DFT results

Calculations on monoclinic barium silver hafnium oxide (BaAg2HfO4) in C2/m with GGA-PBEsol yield a unit cell volume (Z = 2) of 279.5 Å³. With r2SCAN+rVV10, we obtain for rhombohedral ordered Ga0.5Al0.5F3 in R-3 a unit cell volume (hexagonal axes) of 257.3 Å³ and a number of atoms in the cell of 24.